DFT results

* VRu3 (space group Pmm2): DFT (r2SCAN) energy above hull 90 meV/atom, cohesive energy 5.99 eV/atom, states at Fermi level 0.89 per eV per atom, unenhanced Sommerfeld coefficient 8.40 mJ/(mol K²), density 10.94 g/cm³